crystal & space group & functional & mean interband ε2 from 800 to 2500 nm \\
\hline
Sc3Ni4B4C3 & I4/mmm & r²SCAN & 33 \\